Simulation summary

Ta3HfN6 (P21/m)
functional: r²SCAN
V/N: 10.2 A^3/atom

(001) L10 AgPd surface
functional: r²SCAN
surface energy: 1.41 J m-2

Mo2V6Ti (C2/m)
functional: r²SCAN
incompressibility: 158 GPa

Tb3ONSe2 (C2/m), at 300 K
functional: r²SCAN
phononic part of the thermal conductivity for heat flow along the crystallographic a axis: 3.5 W/m-K
κ_L along b: 6.6 W/m-K
lattice thermal conductivity κ_l in the c direction: 3.1 W/m-K